We ran DFT-PBE on HfMn$_6$Ge$_4$Si$_2$ in P6/mmm and found that its unit cell volume (Z = 1) is 178.0 Å³.

We ran GFN1-xTB (tight binding) on MgCuAgI$_4$ in I$\bar{4}$ and found that its unit cell volume is 487.2 Å³, its number of formula units Z is 2 and its volume per atom is 34.80 Å³.

When CdHfO$_3$ in R$\bar{3}$ is calculated with SevenNet-l3i5 (machine-learned potential), the unit cell volume (hexagonal axes, 30 atoms) is 407.6 Å³.

When V$_4$Fe$_5$Ga in P4/mmm is calculated with OFR2, the unit cell volume is 115.2 Å³, the number of atoms in the cell is 10 and the volume per atom is 11.52 Å³.

We ran DFT-PBEsol on Y$_{10}$CdAg in Pmmm and found that its unit cell volume (12 atoms) is 344.5 Å³.

When BaS$_2$ in Immm is calculated with DFT-PBEsol, the unit cell volume is 175.6 Å³, the number of formula units Z is 2 and the volume per atom is 29.26 Å³.

When Sc$_2$InGaO$_6$ in P$\bar{3}$m1 is calculated with r2SCAN+D3(BJ), the unit cell volume is 120.9 Å³ and the number of formula units Z is 1.

We ran r2SCAN+rVV10 on AuVO$_4$ in P2$_1$/m and found that its unit cell volume is 168.4 Å³, its number of formula units Z is 2 and its volume per atom is 14.03 Å³.

We ran DFT-HSE06 on YbPt$_3$ in Pm$\bar{3}$m and found that its unit cell volume (4 atoms) is 67.97 Å³.

We ran SevenNet-0 (machine-learned potential) on Mg$_2$SnGeO$_6$ in R3 and found that its unit cell volume (hexagonal axes, 30 atoms) is 327.0 Å³.

We ran DFT-PBEsol on TaCoRu in P63/mmc and found that its unit cell volume (Z = 2) is 80.63 Å³.

We ran DFT-HSE06 on K$_2$InBr$_5$ in C2 and found that its unit cell volume is 667.7 Å³ and its number of atoms in the cell is 16.

We ran DFT (LDA) on rock-salt RbI and found that its unit cell volume is 358.8 Å³ and its number of atoms in the cell is 8.

We ran PBE+D3 on SbAlPAs in P3m1 and found that its unit cell volume is 109.0 Å³ and its number of atoms in the cell is 4.

We ran DFT-PBEsol on Cs$_2$SnCl$_4$I$_2$ in I4/mmm and found that its unit cell volume is 628.7 Å³ and its number of formula units Z is 2.

We ran optB86b-vdW on BeS in P$\bar{3}$m1 and found that its unit cell volume is 62.84 Å³ and its number of atoms in the cell is 4.